Calculated properties

Boltzmann equation in PBEsol predicts that MgAl2O4 spinel (Fd-3m) (temperature: 300) has a PBEsol-BTE ⟨κ<sub>lat</sub>⟩ at room temperature of 33.25 W/(m·K), a phonon thermal conductivity κ<sub>ph</sub> in the direction where it is lowest, from the Boltzmann equation with the PBEsol functional at room temperature of 33.25 W/(m·K), a κ<sub>L</sub>,max/κ<sub>L</sub>,min at room temperature from the PBEsol phonon BTE of 1.00, a phonon ⟨Γ/ω⟩ at room temperature (PBEsol, BTE) of 0.80 % and a coherence fraction κ<sub>C</sub>/κ<sub>L</sub> at room temperature (PBEsol, BTE) of 3.52 %. Measurements on it find a thermal conductivity of 0.15 W/(cm K) (spinel, single crystal, 298 K).